RuHfSr2O6 [Fm-3m]; r²SCAN; mean atomic spin moment of ruthenium including its induced spin density 1.99 Bohr magnetons
CrTaMoO6 [C2/c]; r2SCAN+U; mean atomic spin moment of chromium including its induced spin density 3 Bohr magnetons; mean atomic spin moment of molybdenum including its induced spin density 2 Bohr magnetons
Cu2K2RbCl7 [I4/mmm]; r²SCAN; mean atomic spin moment of copper including its induced spin density 0.65 Bohr magnetons
C4H13N3NiO6V2 [P-1]; r2SCAN+rVV10; mean atomic spin moment of nickel including its induced spin density 2 Bohr magnetons
V$_2$CS [R$\bar{3}$m, #166]; r²SCAN (remark: The state that began with all its spins parallel has lost its moments, and lies 20 meV per spin above this order in r2SCAN, which is far less than parallel spins do in the model. So its spins don't follow the model, and none of these values can be relied on); mean atomic spin moment of vanadium including its induced spin density 0.81 Bohr magnetons
Dy$_2$CuGe$_4$O$_{12}$ [P$\bar{1}$, #2]; r2SCAN+U; mean atomic spin moment of copper including its induced spin density 1 Bohr magnetons
Ag$_2$CuPdCl$_6$ [P1, #1]; r2SCAN+U+rVV10; mean atomic spin moment of copper including its induced spin density 1 Bohr magnetons
EuHgSnS$_4$ [Ama2, #40]; r2SCAN+U; mean atomic spin moment of europium including its induced spin density 6.98 Bohr magnetons
VAlB$_4$ [P6/mmm, #191]; r²SCAN (remark: The state that began with all its spins parallel has lost its moments, and lies 20 meV per spin above this order in r2SCAN, which is far less than parallel spins do in the model. So its spins don't follow the model, and none of these values can be relied on); mean atomic spin moment of vanadium including its induced spin density 0.60 Bohr magnetons
Fe$_2$NbGa [P4/mmm, #123]; r²SCAN; mean atomic spin moment of iron including its induced spin density 1.78 Bohr magnetons
Sr$_2$FeO$_3$I [P4/nmm, #129]; r²SCAN; mean atomic spin moment of iron including its induced spin density 4.73 Bohr magnetons
CrN [P-6m2]; r²SCAN; mean atomic spin moment of chromium including its induced spin density 1.73 Bohr magnetons
KCu$_2$HfBr$_8$ [P$\bar{1}$, #2]; r2SCAN+U+rVV10; mean atomic spin moment of copper including its induced spin density 0.50 Bohr magnetons